Simulation summary

CaLaC4 [C2/m] by r2SCAN -> energy above hull 70 meV/atom, cohesive energy 6.29 eV/atom, states at Fermi level 0.18 per eV per atom, unenhanced Sommerfeld coefficient 2.52 mJ/(mol K²), density 3.81 g/cm³
Sr3PdIn3 [C2/m] by r2SCAN -> energy above hull 29 meV/atom, cohesive energy 2.99 eV/atom, states at Fermi level 0.55 per eV per atom, unenhanced Sommerfeld coefficient 9.10 mJ/(mol K²), density 5.40 g/cm³
Ra2SrOsO6 [I4/m] by r2SCAN -> energy above hull 0.0 meV/atom, cohesive energy 5.39 eV/atom, states at Fermi level 0.55 per eV per atom, unenhanced Sommerfeld coefficient 13.0 mJ/(mol K²), density 8.48 g/cm³, formation energy with spin-orbit coupling -2.406 eV/atom
Ho6MnTe2 [P-62m] by r2SCAN+rVV10 -> energy above hull 0.0 meV/atom, states at Fermi level 0.48 per eV per atom, unenhanced Sommerfeld coefficient 10.17 mJ/(mol K²), density 9.10 g/cm³, net moment without 4f moments 0.78 μB per formula unit, formation energy with spin-orbit coupling -0.731 eV/atom
Sc4SiPSe2 [P2/m] by r2SCAN -> energy above hull 22 meV/atom, cohesive energy 5.25 eV/atom, states at Fermi level 0.26 per eV per atom, unenhanced Sommerfeld coefficient 4.80 mJ/(mol K²), density 4.09 g/cm³
IrPtSi2 [Pmc21] by r2SCAN -> energy above hull 0.0 meV/atom, cohesive energy 6.31 eV/atom, states at Fermi level 0.13 per eV per atom, unenhanced Sommerfeld coefficient 1.20 mJ/(mol K²), density 12.58 g/cm³, formation energy with spin-orbit coupling -0.753 eV/atom
EuMgPb [Pnma] by r2SCAN -> energy above hull 0.0 meV/atom, cohesive energy 2.83 eV/atom, states at Fermi level 0.28 per eV per atom, unenhanced Sommerfeld coefficient 1.98 mJ/(mol K²), density 7.29 g/cm³, formation energy with spin-orbit coupling -0.610 eV/atom
FeRuPtGa [F-43m] by r2SCAN -> energy above hull 0.0 meV/atom, cohesive energy 5.26 eV/atom, states at Fermi level 0.37 per eV per atom, unenhanced Sommerfeld coefficient 3.52 mJ/(mol K²), density 12.69 g/cm³, formation energy with spin-orbit coupling -0.374 eV/atom
CaLaMg [I4mm] by r2SCAN -> energy above hull 59 meV/atom, cohesive energy 2.60 eV/atom, states at Fermi level 1.07 per eV per atom, unenhanced Sommerfeld coefficient 7.59 mJ/(mol K²), density 3.24 g/cm³
Rh2CuAl3 [Cmmm] by r2SCAN -> energy above hull 52 meV/atom, cohesive energy 5.10 eV/atom, states at Fermi level 0.39 per eV per atom, unenhanced Sommerfeld coefficient 5.46 mJ/(mol K²), density 7.36 g/cm³
Ca3Rh2In2 [Pbcm] by r2SCAN -> energy above hull 0.0 meV/atom, cohesive energy 3.71 eV/atom, states at Fermi level 0.52 per eV per atom, unenhanced Sommerfeld coefficient 8.61 mJ/(mol K²), density 5.39 g/cm³
SrAg6Al2 [P4/mmm] by r2SCAN -> energy above hull 64 meV/atom, cohesive energy 3.04 eV/atom, states at Fermi level 0.38 per eV per atom, unenhanced Sommerfeld coefficient 8.01 mJ/(mol K²), density 7.23 g/cm³
SrNi4Si4 [P4_2/nmc] by r2SCAN -> energy above hull 66 meV/atom, cohesive energy 4.82 eV/atom, states at Fermi level 0.36 per eV per atom, unenhanced Sommerfeld coefficient 7.56 mJ/(mol K²), density 5.70 g/cm³
Cr2Pd9Cu [P4/mmm] by r2SCAN -> energy above hull 6 meV/atom, cohesive energy 4.10 eV/atom, states at Fermi level 1.36 per eV per atom, unenhanced Sommerfeld coefficient 38.6 mJ/(mol K²), density 10.7 g/cm³
Cu2CdMnS4 [I-42m] by r2SCAN -> energy above hull 38 meV/atom, cohesive energy 3.58 eV/atom, states at Fermi level 0.36 per eV per atom, unenhanced Sommerfeld coefficient 6.80 mJ/(mol K²), density 4.44 g/cm³
LiY2AlO [P4/mmm] by r2SCAN -> energy above hull 0.0 meV/atom, cohesive energy 4.75 eV/atom, states at Fermi level 0.16 per eV per atom, unenhanced Sommerfeld coefficient 1.85 mJ/(mol K²), density 4.07 g/cm³